DFT results

Q: What does r2SCAN+rVV10 give for La4AsP2O (space group Cmcm)?
A: The La-5d N(E_F) per eV per La atom is 0.66, the La-4f N(E_F) per eV per La atom is 0.052, the As-4s N(E_F) per eV per As atom is 0.004, the As-4p N(E_F) per eV per As atom is 0.050, the P-3p N(E_F) per eV per P atom is 0.046 and the O-2p N(E_F) per eV per O atom is 0.049.

Q: What does r2SCAN give for monoclinic Mg2Al3Si2 (space group C2/m)?
A: The Al-3p N(E_F) per eV per Al atom is 0.21 and the Si-3p N(E_F) per eV per Si atom is 0.23.

Q: What does r2SCAN give for tetragonal UCu4Al8 (space group I4/mmm)?
A: The U-6d N(E_F) per eV per U atom is 0.49, the U-5f N(E_F) per eV per U atom is 0.68, the Cu-3d N(E_F) per eV per Cu atom is 0.062 and the Al-3p N(E_F) per eV per Al atom is 0.16.

Task: estimate the r2SCAN result for Ba3PtSn3 (space group C2/m).
Answer: Ba-5d N(E_F) per eV per Ba atom 0.44, Pt-5d N(E_F) per eV per Pt atom 0.33, Sn-5s N(E_F) per eV per Sn atom 0.025 and Sn-5p N(E_F) per eV per Sn atom 0.50

Q: What does r2SCAN give for tetragonal MgAuZn (space group I4mm)?
A: The Au-5d N(E_F) per eV per Au atom is 0.037 and the Zn-3d N(E_F) per eV per Zn atom is 0.003.

Q: What does r2SCAN give for tetragonal BaLaGa (space group P4/nmm)?
A: The Ba-5d N(E_F) per eV per Ba atom is 0.18, the La-5d N(E_F) per eV per La atom is 0.42, the La-4f N(E_F) per eV per La atom is 0.036, the Ga-4s N(E_F) per eV per Ga atom is 0.003 and the Ga-4p N(E_F) per eV per Ga atom is 0.36.

Q: What does r2SCAN give for orthorhombic Mn5Co (space group Cmmm)?
A: The Mn-3d N(E_F) per eV per Mn atom is 0.55 and the Co-3d N(E_F) per eV per Co atom is 0.29.

Task: estimate the r2SCAN result for PrBC (space group P212121).
Answer: Pr-5d N(E_F) per eV per Pr atom 0.49, B-2p N(E_F) per eV per B atom 0.10 and C-2p N(E_F) per eV per C atom 0.11

Q: What does r2SCAN give for orthorhombic Ba3MgZn3 (space group Cmcm)?
A: The Ba-5d N(E_F) per eV per Ba atom is 1.00 and the Zn-3d N(E_F) per eV per Zn atom is 0.005.

Q: What does r2SCAN give for hexagonal La2Mg12Pt7 (space group P-6)?
A: The La-5d N(E_F) per eV per La atom is 0.88, the La-4f N(E_F) per eV per La atom is 0.081 and the Pt-5d N(E_F) per eV per Pt atom is 0.14.

Task: estimate the r2SCAN result for rhombohedral Pr5Co2B6 (space group R-3m).
Answer: Pr-5d N(E_F) per eV per Pr atom 0.36, Co-3d N(E_F) per eV per Co atom 0.41 and B-2p N(E_F) per eV per B atom 0.075

Task: estimate the r2SCAN result for tetragonal MoRhPt2 (space group I-4m2).
Answer: Mo-4d N(E_F) per eV per Mo atom 1.38, Rh-4d N(E_F) per eV per Rh atom 0.86 and Pt-5d N(E_F) per eV per Pt atom 0.57

Task: estimate the r2SCAN result for Rh2AuSn2 (space group P4/mbm).
Answer: Rh-4d N(E_F) per eV per Rh atom 0.75, Au-5d N(E_F) per eV per Au atom 0.077, Sn-5s N(E_F) per eV per Sn atom 0.039 and Sn-5p N(E_F) per eV per Sn atom 0.26

Task: estimate the r2SCAN+rVV10 result for trigonal Cs3Ag2BaBr9 (space group P-3m1).
Answer: Ag-4d N(E_F) per eV per Ag atom 0.64, Ba-5d N(E_F) per eV per Ba atom 0.097 and Br-4p N(E_F) per eV per Br atom 0.34

Q: What does r2SCAN give for Ca2LaScS4 (space group P2/m)?
A: The Ca-3d N(E_F) per eV per Ca atom is 0.26, the La-5d N(E_F) per eV per La atom is 0.83, the La-4f N(E_F) per eV per La atom is 0.15, the Sc-3d N(E_F) per eV per Sc atom is 1.48 and the S-3p N(E_F) per eV per S atom is 0.058.

Q: What does r2SCAN give for tetragonal La2ScPt7P3 (space group I-4m2)?
A: The La-5d N(E_F) per eV per La atom is 0.38, the La-4f N(E_F) per eV per La atom is 0.049, the Sc-3d N(E_F) per eV per Sc atom is 0.17, the Pt-5d N(E_F) per eV per Pt atom is 0.28 and the P-3p N(E_F) per eV per P atom is 0.25.

Task: estimate the r2SCAN result for tetragonal Mn6AlGe (space group P4/mmm).
Answer: Mn-3d N(E_F) per eV per Mn atom 0.52, Al-3p N(E_F) per eV per Al atom 0.27, Ge-4s N(E_F) per eV per Ge atom 0.005 and Ge-4p N(E_F) per eV per Ge atom 0.14

Task: estimate the r2SCAN result for hexagonal Ba2Pt12Ga7 (space group P-6).
Answer: Ba-5d N(E_F) per eV per Ba atom 0.36, Pt-5d N(E_F) per eV per Pt atom 0.30, Ga-4s N(E_F) per eV per Ga atom 0.099 and Ga-4p N(E_F) per eV per Ga atom 0.32

Q: What does r2SCAN give for monoclinic Zr2CoGa3 (space group Cm)?
A: The Zr-4d N(E_F) per eV per Zr atom is 0.70, the Co-3d N(E_F) per eV per Co atom is 0.80, the Ga-4s N(E_F) per eV per Ga atom is 0.015 and the Ga-4p N(E_F) per eV per Ga atom is 0.16.

Q: What does r2SCAN give for tetragonal Pt5AlSb (space group P4/mmm)?
A: The Pt-5d N(E_F) per eV per Pt atom is 0.17, the Al-3p N(E_F) per eV per Al atom is 0.11, the Sb-5s N(E_F) per eV per Sb atom is 0.006 and the Sb-5p N(E_F) per eV per Sb atom is 0.059.

Task: estimate the r2SCAN result for YNb2Ir2 (space group I4/mmm).
Answer: Y-4d N(E_F) per eV per Y atom 0.72, Nb-4d N(E_F) per eV per Nb atom 0.66 and Ir-5d N(E_F) per eV per Ir atom 0.20

Q: What does r2SCAN give for LaPd4Bi (space group F-43m)?
A: The La-5d N(E_F) per eV per La atom is 0.73, the La-4f N(E_F) per eV per La atom is 0.17, the Pd-4d N(E_F) per eV per Pd atom is 1.00, the Bi-6s N(E_F) per eV per Bi atom is 0.039 and the Bi-6p N(E_F) per eV per Bi atom is 1.69.

Task: estimate the r2SCAN result for orthorhombic YNiPb (space group Pnma).
Answer: Y-4d N(E_F) per eV per Y atom 0.52, Ni-3d N(E_F) per eV per Ni atom 0.49, Pb-6s N(E_F) per eV per Pb atom 0.018 and Pb-6p N(E_F) per eV per Pb atom 0.36

Task: estimate the r2SCAN result for orthorhombic Ti3VGa2 (space group Cmmm).
Answer: Ti-3d N(E_F) per eV per Ti atom 0.86, V-3d N(E_F) per eV per V atom 0.98, Ga-4s N(E_F) per eV per Ga atom 0.007 and Ga-4p N(E_F) per eV per Ga atom 0.16